First-principles data

r2SCAN+rVV10 and r2SCAN run on ZnInGaTeSe3 [P1] (remark: signs depend on the cell's orientation) finished: piezoelectric stress coefficient e11 = 0.03 C/m2, piezoelectric stress coefficient e12 = 0.01 C/m2, piezoelectric stress coefficient e13 = 0.02 C/m2, piezoelectric stress coefficient e14 = -0.12 C/m2, piezoelectric stress coefficient e15 = 0.04 C/m2, piezoelectric stress coefficient e16 = 0.00 C/m2
DFT-r2SCAN run on Nb2MoO8 [P1] (remark: signs depend on the cell's orientation) finished: piezoelectric stress coefficient e31 = -0.02 C/m2, piezoelectric stress coefficient e32 = -0.04 C/m2, piezoelectric stress coefficient e33 = 0.07 C/m2, piezoelectric stress coefficient e34 = 0.18 C/m2, piezoelectric stress coefficient e35 = 0.05 C/m2, piezoelectric stress coefficient e36 = 0.00 C/m2
DFT-r2SCAN run on InAlN2 [Pna21] (remark: signs depend on the cell's orientation) finished: piezoelectric stress coefficient e15 = -0.44 C/m2, piezoelectric stress coefficient e24 = -0.40 C/m2, piezoelectric stress coefficient e31 = -0.60 C/m2, piezoelectric stress coefficient e32 = -0.61 C/m2, piezoelectric stress coefficient e33 = 1.20 C/m2
r2SCAN+rVV10 and r2SCAN run on CuAu-ordered Ga2SbAs (remark: signs depend on the cell's orientation) finished: piezoelectric stress coefficient e15 = -0.27 C/m2, piezoelectric stress coefficient e31 = -0.26 C/m2
DFT-r2SCAN run on Tl2CuAsO4 [P21] (remark: signs depend on the cell's orientation) finished: piezoelectric stress coefficient e14 = -0.02 C/m2, piezoelectric stress coefficient e16 = -0.09 C/m2, piezoelectric stress coefficient e21 = 0.25 C/m2, piezoelectric stress coefficient e22 = 0.19 C/m2, piezoelectric stress coefficient e23 = 0.23 C/m2, piezoelectric stress coefficient e25 = -0.31 C/m2
DFT-r2SCAN run on CaAg2TiS4 [I-42m] (remark: signs depend on the cell's orientation) finished: piezoelectric stress coefficient e14 = -0.16 C/m2, piezoelectric stress coefficient e36 = -0.78 C/m2
r2SCAN+rVV10 and r2SCAN run on Ag2CdSiTe2Se2 [C2] (remark: signs depend on the cell's orientation) finished: piezoelectric stress coefficient e34 = -0.06 C/m2, piezoelectric stress coefficient e36 = -0.13 C/m2
DFT-r2SCAN run on Ba2MoO5 [P1] (remark: signs depend on the cell's orientation) finished: piezoelectric stress coefficient e21 = 0.00 C/m2, piezoelectric stress coefficient e22 = 0.00 C/m2, piezoelectric stress coefficient e23 = 0.00 C/m2, piezoelectric stress coefficient e24 = 0.00 C/m2, piezoelectric stress coefficient e25 = 0.04 C/m2, piezoelectric stress coefficient e26 = -0.09 C/m2